Computed values

gamma-Nb4N3 was studied in AM05, where its volume of the conventional unit cell equals 162.3 Å³, its number of atoms in the cell equals 14 and its volume per atom equals 11.59 Å³. Cu1 Ga3 Y4 (P4/mmm) was studied in r²SCAN, where its volume of the conventional unit cell equals 178.6 Å³, its number of formula units Z equals 1 and its volume per atom equals 22.33 Å³. Within r²SCAN, Fe1 Ru1 Sc2 (I4/mmm) is found to have a volume of the conventional unit cell (Z = 2) of 135.0 Å³. MgCdSn2O6 (R3) was studied in LDA, where its volume of the conventional unit cell (hexagonal axes) equals 353.4 Å³, its number of formula units Z equals 3 and its volume per atom equals 11.78 Å³. Ga1 Hf4 Ni1 (P4/mcc) was studied in r²SCAN, where its volume of the conventional unit cell (Z = 2) equals 224.6 Å³. Br1 Cu3 S3 Te1 (R3m) was studied in r²SCAN, where its volume of the conventional unit cell (hexagonal axes) equals 494.9 Å³ and its number of formula units Z equals 3. mercuric telluride (HgTe) (P4_2/mnm) was studied in optPBE-vdW, where its volume of the conventional unit cell (8 atoms) equals 316.4 Å³. Within rev-vdW-DF2, 1T-niobium diselenide is found to have a volume of the conventional unit cell of 64.62 Å³ and a number of formula units Z of 1.